When Pt2Ga (space group Pmma, no. 51) is calculated with r²SCAN, the width of the hyperbolic region is 0.00 eV and the mean ε2 over 800–2500 nm (interband only, no Drude term) is 38.